DFT results

With r2SCAN+rVV10, we obtain for Ti(101̄0)/ML h-BN a work of separation without relaxation of 1.635 J m⁻², an interlayer distance of 2.169 Å, a work function Φ of the contact of 3.939 eV and a change in E_vac after adding the 2D layer of -0.810 eV. Calculations on monolayer HfSe2 on Pt(111) with r2SCAN+rVV10 yield a work of separation without relaxation of 0.938 J m⁻², an interlayer distance of 2.503 Å, a work function Φ of the contact of 5.852 eV and a change in E_vac after adding the 2D layer of -0.826 eV. With r2SCAN+rVV10, we obtain for In(101)/ML MoSi₂N₄ a work of separation without relaxation of 0.312 J m⁻², an interlayer distance of 3.54 Å, a work function Φ of the contact of 3.93 eV and a change in E_vac after adding the 2D layer of -0.248 eV. Calculations on monolayer antimonene on NiSi2(110) with r2SCAN+rVV10 yield a work of separation without relaxation of 0.572 J m⁻², an interlayer distance of 2.70 Å, a work function Φ of the contact of 4.86 eV and a change in E_vac after adding the 2D layer of -0.634 eV.